DFT results

When CuGe$_{2}$Sb$_{3}$ in Cm is calculated with HSE, the cell volume per atom is 27.8 Å³/atom.